crystal	symmetry	case	method	remark	result
Nd3Au3Sb4	I-43d	-	r2SCAN+rVV10	-	field gradient Vzz (Sb) -24.2 ×10²¹ V/m²; field gradient's asymmetry (Sb) 0.00; quadrupole coupling size (Sb) 317 MHz; highest NQR line (Sb) 95.2 MHz
RhAsSe	P213	electrons	HSE06 with spin–orbit coupling	-	Seebeck coefficient at 300 K (doping 1e+18 per cm³) -604 μV/K; Seebeck coefficient at 300 K (doping 1e+19 per cm³) -409 μV/K; Seebeck coefficient at 300 K (doping 1e+20 per cm³) -235 μV/K; Seebeck coefficient at 300 K (doping 1e+21 per cm³) -108 μV/K
PdNiLa₂Ge₄	Amm2, #38	-	r2SCAN	-	absorption of a small sphere in water (400 to 700 nm) 16 μm²/μm³; absorption of a small sphere in water (700 to 1350 nm) 7.0 μm²/μm³
Zn2Sn2AsP3	C2	O on As's site, in the growth that favours it most	r2SCAN with HSE06 band edges	-	formation energy with Fermi level in mid gap 1.96 eV
Hf₂GeAs₃	P-4m2, #115	-	r2SCAN	-	shear modulus 55.5 GPa; Young's modulus 144 GPa; Poisson ratio 0.30; density 9.74 g/cm³; hydrostatic bulk modulus 121 GPa; universal anisotropy index 2.0
Fe₄Hf₃Ge₂Si₂	Immm, #71	-	r2SCAN	-	states at Fermi level with spin-orbit coupling 0.50 per eV per atom
ScYCa₂	P4mm, #99	-	r2SCAN	-	states at the Fermi level per eV per atom of its element (Ca 3d) 0.56; states at the Fermi level per eV per atom of its element (Y 4d) 0.83; states at the Fermi level per eV per atom of its element (Sc 3d) 0.89
HfPbLa₂O₆	R3, #146	-	r2SCAN	-	calculated smallest direct gap 3.491 eV
RhScNd₂O₆	P2₁/c, #14	-	HSE06	4f levels left out	calculated least direct gap 3.68 eV
Zn₂Ba₃P₄	C2/m, #12	-	r2SCAN+rVV10	-	vibrational free energy (50 K) 29 meV/atom; vibrational free energy (100 K) 24 meV/atom; vibrational free energy (200 K) 3 meV/atom; vibrational free energy (298 K) -29 meV/atom; vibrational free energy (600 K) -171 meV/atom; vibrational free energy (1000 K) -419 meV/atom
Ge₃Si	P-4m2, #115	(100)-oriented surface, terminated by 2 Ge, with GeSi beneath and, on the other side, GeSi-terminated, with 2 Ge beneath	r2SCAN	-	mean surface energy 1.32 J/m²; mean tensile surface stress averaged over directions 0.4 N/m
copper aluminum ditelluride	Pm, #6	-	r2SCAN and r2SCAN+rVV10	-	highest polar longitudinal frequency 356 cm-1
Ta₆Ba₃Si₄O₂₆	P-62m, #189	V_O⁰ defect, site 2d at 1/3 2/3 0.5, O-rich	r2SCAN	-	unrelaxed formation energy 6.67 eV; change of net moment 0.0 μB
CuPt₄Nb₅	P4/mmm, #123	V_Pt⁰ defect (site 1 of 2), 40-atom cell	r2SCAN	-	density of states within about 0.4 eV of the Fermi level 0.733 states/eV per atom
SnNaCsF₆	Pbcn, #60	-	r2SCAN	-	hole mass (along c) 38 m_e
nickel orthoborate kotoite	-	-	r2SCAN+U	-	elastic constant (C44) 59.0 GPa; elastic constant (C55) 88.3 GPa; elastic constant (C66) 81.8 GPa
EuZn2Ge2	P4/nmm	dilute Ni solute	r2SCAN	it replaces Zn; with a chemical potential of -0.2 eV for the replaced atom	heat of solution from its element -0.81 eV
KHgPuS3	Cmcm	-	r2SCAN+rVV10	-	nearest neighbours (Hg–S) 2.46 Å; nearest neighbours (Pu–S) 2.82 Å; nearest neighbours (K–S) 3.18 Å
IrCo₅W₂	Amm2, #38	-	r2SCAN	-	states at Fermi level with spin-orbit coupling 0.53 per eV per atom; cohesive energy with spin-orbit coupling 5.58 eV/atom
CaVSbO6	P-31c	-	r2SCAN	-	energy above hull 87 meV/atom; cohesive energy 5.28 eV/atom; density 4.52 g/cm³; formation energy with spin-orbit coupling -2.352 eV/atom
anorpiment (arsenic(III) sulfide)	-	at 0.5 GPa	r2SCAN+D3(BJ)	-	hole mass (harmonic mean over directions) 1.265 m_e; median energy of the optical transitions 5.317 eV
PdAsSe	P2₁3, #198	-	r2SCAN	-	unscreened plasma energy of free electrons 3.56 eV; lowest plasmon 19.88 eV; sunlight absorbed by an opaque piece 48 %; daylight through a 10 nm film 30 %; mean interband ε2 from 800 to 2500 nm 28
ScY₂S₃	P-3m1, #164	-	r2SCAN	-	least plasma energy over polarisations 6.21 eV; ratio of the second-greatest to the greatest of the three principal plasma energies 0.96; share of sunlight that a flat surface absorbs 22 %; transmittance of daylight through a film 10 nm thick 77 %; plasmonic quality −ε1/ε2 at 633 nm 3.56; reflectance at 633 nm 84 %
Al₄Ti₈CO₃	P-3m1, #164	(10-11)-oriented surface, Ti-terminated, with Al, Ti, C, Ti, Al, O and Ti beneath and, on the other side, Al-terminated, with Ti, Ti, Al, O and Ti beneath	r2SCAN	-	mean surface energy 1.76 J/m²; mean tensile surface stress averaged over directions 1.4 N/m